DFT results

Task: estimate the r2SCAN meta-GGA result for Ra2SiO4 (C2/m) (remark: the crystal is unstable).
Answer: energy to release solid SiO$_{2}$ 1.51 eV per formula unit of SiO₂